First-principles data

Compound, Symmetry, Method, Result
Ti2CuZn6, Cmmm, DFT-r2SCAN, unit cell volume 262.8 Å³; number of atoms in the cell 18; volume per atom 14.60 Å³
V5Ni, No. 65, SevenNet-0 (machine-learned potential), unit cell volume (12 atoms) 157.8 Å³
MoCo9, No. 187, DFT-PBEsol, unit cell volume 109.3 Å³; number of atoms in the cell 10
In6P4AsSb, No. 156, DFT-HSE06, unit cell volume 330.4 Å³; number of formula units Z 1